{"formula": "ZnNiGe₂O₆", "sg": "C2/c", "xc": "r²SCAN+U", "atomic volume [Å³/atom]": 11.0}
{"formula": "PuNiGa", "sg": "P6̄2m", "xc": "r2SCAN", "atomic volume [Å³/atom]": 17.6}
{"formula": "InTaSe₂", "sg": "P6̄m2", "xc": "r2SCAN", "atomic volume [Å³/atom]": 22.8}
{"formula": "Zr2SnC MAX phase", "sg": "P63/mmc", "xc": "PBEsol", "atomic volume [Å³/atom]": 17.6}